crystal; symmetry; case; functional; lowest optical phonon at the zone centre (negative if imaginary) [cm⁻¹]
YFe2Ga2C; P4/mmm; +3% biaxial strain in the (001) plane; SOGGA; 134.2
ZrVBi; I4/mmm; on the lattice of ZrVSb; DFT (r2SCAN); 76.86
AgBi3S6; P-1, triclinic; uniaxial strain ∥ [010]: -1.6%; optPBE-vdW; 29.82
LaCu2Au; P4/mmm, tetragonal; -; DFT-PBEsol; -87.96